DFT results

Formula	Symmetry	System	Functional	Remark	ΔV/V [%]
trigonal Y2AsSb	#156	at 6 GPa	r2SCAN	-	-7.113
tetragonal Ni4Zn3Al	#139	at 5 GPa	r2SCAN	-	-2.713
trigonal In3NPAs	#156	at 1 GPa	r2SCAN	-	-1.306
rhombohedral YWN3	#161	at 5 GPa	r2SCAN	-	-2.625
rhombohedral Fe3Sn2	#166	at 3 GPa	PBEsol	-	-2.457
tetragonal SnCdTeSe	#123	at 1 GPa	r2SCAN	-	-1.799
orthorhombic oxygen difluoride	#62	at 6 GPa	r²SCAN+D3(BJ)	doubtful: the pseudopotential, basis or grid may have caused an error	-20.91
MnCo2Ga3	P4/mmm	at 4 GPa	PBEsol	-	-2.146